{"formula": "Hf2RuGa2", "sg": "P4/mbm", "xc": "r²SCAN", "mean Bader charge (Hf) [e]": 1.52, "mean Bader charge (Ru) [e]": -1.06, "mean Bader charge (Ga) [e]": -1.00}
{"formula": "FeCm3O6", "sg": "Cmc21", "xc": "r²SCAN+U", "mean Bader charge (Fe) [e]": 1.72, "mean Bader charge (Cm) [e]": 2.11, "mean Bader charge (O) [e]": -1.34}
{"formula": "AgScTe2O8", "sg": "Cmmm", "xc": "r²SCAN", "mean Bader charge (Ag) [e]": 0.83, "mean Bader charge (Sc) [e]": 2.17, "mean Bader charge (Te) [e]": 3.30, "mean Bader charge (O) [e]": -1.20}
{"formula": "C4H4N4O2", "sg": "Pccn", "xc": "r²SCAN+rVV10", "mean Bader charge (C) [e]": 0.82, "mean Bader charge (H) [e]": 0.33, "mean Bader charge (O) [e]": -0.51, "mean Bader charge (N) [e]": -0.89}
{"formula": "SrPd3Sn2", "sg": "P6/mmm", "xc": "r²SCAN", "mean Bader charge (Sr) [e]": 1.44, "mean Bader charge (Pd) [e]": -0.67, "mean Bader charge (Sn) [e]": 0.28}
{"formula": "Rh2ZnB2", "sg": "I4/mmm", "xc": "r²SCAN", "mean Bader charge (Rh) [e]": -0.43, "mean Bader charge (Zn) [e]": 0.30, "mean Bader charge (B) [e]": 0.28}
{"formula": "Sc4Ni2RhGa", "sg": "R-3m", "xc": "r²SCAN", "mean Bader charge (Sc) [e]": 1.51, "mean Bader charge (Ni) [e]": -1.32, "mean Bader charge (Rh) [e]": -1.99, "mean Bader charge (Ga) [e]": -1.41}
{"formula": "Ca3As4", "sg": "Fdd2", "xc": "r²SCAN+rVV10", "mean Bader charge (Ca) [e]": 1.42, "mean Bader charge (As) [e]": -1.07}
{"formula": "NaCd4As3", "sg": "R-3m", "xc": "r²SCAN", "mean Bader charge (Na) [e]": 0.85, "mean Bader charge (Cd) [e]": 0.52, "mean Bader charge (As) [e]": -0.98}
{"formula": "C10H12CdCl2CuN4O7", "sg": "P-1", "xc": "r²SCAN+rVV10", "mean Bader charge (Cu) [e]": 1.20, "mean Bader charge (Cd) [e]": 1.28, "mean Bader charge (C) [e]": 0.81, "mean Bader charge (O) [e]": -1.24, "mean Bader charge (N) [e]": -1.30, "mean Bader charge (H) [e]": 0.39}
{"formula": "RbPbPdF6", "sg": "Imma", "xc": "r²SCAN", "mean Bader charge (Rb) [e]": 0.93, "mean Bader charge (Pb) [e]": 1.62, "mean Bader charge (Pd) [e]": 1.59, "mean Bader charge (F) [e]": -0.69}
{"formula": "CuPtSe4", "sg": "P2/m", "xc": "r²SCAN", "mean Bader charge (Cu) [e]": 0.50, "mean Bader charge (Pt) [e]": 0.14, "mean Bader charge (Se) [e]": -0.16}
{"formula": "TaCoRuIr", "sg": "Pmmm", "xc": "r²SCAN", "mean Bader charge (Ta) [e]": 1.53, "mean Bader charge (Co) [e]": 0.01, "mean Bader charge (Ru) [e]": -0.44, "mean Bader charge (Ir) [e]": -1.10}
{"formula": "C16H13Br4N", "sg": "P-1", "xc": "r²SCAN+rVV10", "mean Bader charge (C) [e]": 0.07, "mean Bader charge (H) [e]": 0.03, "mean Bader charge (N) [e]": -1.33, "mean Bader charge (Br) [e]": -0.07}
{"formula": "TaVNi", "sg": "Amm2", "xc": "r²SCAN", "mean Bader charge (Ta) [e]": 0.59, "mean Bader charge (V) [e]": 0.35, "mean Bader charge (Ni) [e]": -0.95}
{"formula": "Zr6SnBi", "sg": "Amm2", "xc": "r²SCAN", "mean Bader charge (Zr) [e]": 0.52, "mean Bader charge (Sn) [e]": -1.61, "mean Bader charge (Bi) [e]": -1.50}
{"formula": "Cs2Pa3ReO12", "sg": "R-3m", "xc": "r²SCAN", "mean Bader charge (Cs) [e]": 0.92, "mean Bader charge (Pa) [e]": 3.01, "mean Bader charge (Re) [e]": 3.19, "mean Bader charge (O) [e]": -1.17}
{"formula": "Ca3Rh2Zn4", "sg": "C2/m", "xc": "r²SCAN", "mean Bader charge (Ca) [e]": 1.36, "mean Bader charge (Rh) [e]": -1.21, "mean Bader charge (Zn) [e]": -0.41}
{"formula": "TiZnSn", "sg": "Amm2", "xc": "r²SCAN", "mean Bader charge (Ti) [e]": 1.09, "mean Bader charge (Zn) [e]": -0.36, "mean Bader charge (Sn) [e]": -0.73}
{"formula": "Ca3Zn11", "sg": "Immm", "xc": "r²SCAN", "mean Bader charge (Ca) [e]": 1.36, "mean Bader charge (Zn) [e]": -0.37}
{"formula": "C15H11NS", "sg": "Cmc2_1", "xc": "r²SCAN+rVV10", "mean Bader charge (C) [e]": 0.03, "mean Bader charge (N) [e]": -1.38, "mean Bader charge (S) [e]": 0.18}
{"formula": "Hg2ZrS2", "sg": "P-3m1", "xc": "r²SCAN+rVV10", "mean Bader charge (Hg) [e]": 0.05, "mean Bader charge (Zr) [e]": 2.14, "mean Bader charge (S) [e]": -1.12}
{"formula": "Ga2Ge2O7", "sg": "C2/m", "xc": "r²SCAN", "mean Bader charge (Ga) [e]": 2.04, "mean Bader charge (Ge) [e]": 2.56, "mean Bader charge (O) [e]": -1.31}
{"formula": "lithium hexafluorogermanate", "sg": "P4_2/mnm", "xc": "r²SCAN", "mean Bader charge (Li) [e]": 0.92, "mean Bader charge (Ge) [e]": 2.81, "mean Bader charge (F) [e]": -0.78}
{"formula": "La2AgAu3Sn4", "sg": "P-4m2", "xc": "r²SCAN", "mean Bader charge (La) [e]": 1.60, "mean Bader charge (Ag) [e]": -0.41, "mean Bader charge (Au) [e]": -1.14, "mean Bader charge (Sn) [e]": 0.15}
{"formula": "niobium", "sg": "Fddd", "xc": "r²SCAN", "mean Bader charge (Nb) [e]": 0.00}
{"formula": "C14H22O4", "sg": "P2_1", "xc": "r²SCAN+rVV10", "mean Bader charge (C) [e]": 0.28, "mean Bader charge (H) [e]": 0.02, "mean Bader charge (O) [e]": -1.11}
{"formula": "ScGa4", "sg": "Imma", "xc": "r²SCAN", "mean Bader charge (Sc) [e]": 1.45, "mean Bader charge (Ga) [e]": -0.36}
{"formula": "C7H3ClN4", "sg": "P21/c", "xc": "r²SCAN+rVV10", "mean Bader charge (C) [e]": 0.65, "mean Bader charge (H) [e]": 0.27, "mean Bader charge (N) [e]": -1.30, "mean Bader charge (Cl) [e]": -0.19}
{"formula": "Y3IrPt2Zn3", "sg": "P-62m", "xc": "r²SCAN", "mean Bader charge (Y) [e]": 1.74, "mean Bader charge (Ir) [e]": -1.64, "mean Bader charge (Pt) [e]": -1.86, "mean Bader charge (Zn) [e]": 0.05}
{"formula": "Li3V5O8", "sg": "C2/m", "xc": "r²SCAN+U", "mean Bader charge (Li) [e]": 0.91, "mean Bader charge (V) [e]": 1.74, "mean Bader charge (O) [e]": -1.43}
{"formula": "BaCuSi3", "sg": "I4mm", "xc": "r²SCAN", "mean Bader charge (Ba) [e]": 1.22, "mean Bader charge (Cu) [e]": -0.33, "mean Bader charge (Si) [e]": -0.30}